DFT results

formula; space group; theory; result
VInO4-III; -; hybrid DFT (HSE06); "conventional cell volume 326.9 Å³; number of atoms in the cell 24"
CsPd3TlPb4; P6/mmm; DFT (r2SCAN); "conventional cell volume (Z = 1) 273.7 Å³; volume per atom 30.41 Å³"